Computed values

LaRh₂Si₂ (space group No. 139) / r2SCAN / plasma frequency: 4.1 eV / root mean square electron velocity on the Fermi surface: 0.47 ×10⁶ m/s / Fermi-level density of states g(EF) summed over spin: 0.51 per eV per atom / λ: 0.43 / transport electron-phonon coupling constant: 0.41 / phonon energy at which the cumulative transport electron-phonon coupling reaches half its total: 19 meV
cubic Ir (111)/rhombohedral BaGeF₆ (11-20) stack / r²SCAN+rVV10 with HSE06 band edges (remark: this method failed a lab check: a barrier's change between two metals on one substrate) / electron injection barrier: 2.81 eV / hole injection barrier: 5.75 eV